Simulation summary

Pb2ScPaO6 (R3) | r2SCAN | magnetic moment 0.00 μB per formula unit
ScMg2Si2 (P6_3/mmc) | r2SCAN | total spin moment per formula unit 0.00 μB
Ca2MgMnSe4 (P2/m) | r2SCAN | magnetic moment 0.00 μB per formula unit
PrAlO3 (R-3c) | PBEsol (remark: other calculations of this phase find no net moment) | magnetic moment 2.0 μB/formula unit
Co7Se8 (P-3m1) | r2SCAN (remark: the magnetic order is undecided) | total magnetic moment 1.58 μB/formula unit
CsCl-type IrAl | r2SCAN | magnetic moment 0.00 μB/formula unit
cubic Cr3B7O13Br boracite | r2SCAN | total spin moment 0.00 μB/formula unit
Sr4Mn2O7 (P21/c) | r2SCAN+U | total spin moment 0.00 μB per formula unit
In2GeAs (P-4m2) | r2SCAN | net moment 0.00 μB/formula unit
Ti2VPtN (P4/mmm) | r2SCAN | net magnetic moment 0.00 μB/formula unit
CoPtPdNi (I-4m2) | r2SCAN (remark: doubtful: the cell isn't fully relaxed) | net moment per formula unit 3.73 μB
Ra2ScIrO6 (Fm-3m) | r2SCAN | magnetic moment per formula unit 2.0 μB
KLiMnS2 (I-4m2) | PBEsol (remark: not the ground state) | total magnetic moment 5.0 μB/formula unit
Cs2WCl6 (I4/mmm) | r2SCAN+rVV10 | net moment 0.00 μB per formula unit
Mg2ZnO3 (Immm) | r2SCAN | total magnetic moment 0.00 μB/formula unit
Ti8CN4 (P-4m2) | r2SCAN | magnetic moment per formula unit 0.00 μB
TiMn6Ga2Ge4 (P6/mmm) | PBE | net magnetic moment 11.03 μB/formula unit
UBr3Cl (C2/m) | r2SCAN+rVV10 | net magnetic moment 2.0 μB per formula unit
BaMg5Sb4 (Pmmn) | r2SCAN+rVV10 | magnetic moment per formula unit 0.00 μB
Ba3Mn2ScO9 (P-3m1) | r2SCAN+U | total magnetic moment per formula unit 7.00 μB
AgAsO3 (R-3) | r2SCAN | total spin moment 0.00 μB/formula unit
Ti2RuSi (Cm) | r2SCAN | net magnetic moment 0.0 μB per formula unit
AuV3O6 (Pmn2_1) | r2SCAN+U (remark: the magnetic order is undecided) | magnetic moment 3.12 μB/formula unit
Ba2FeF6 (I4/mmm) | PBEsol (remark: other calculations of this phase find no net moment) | magnetic moment 4.00 μB/formula unit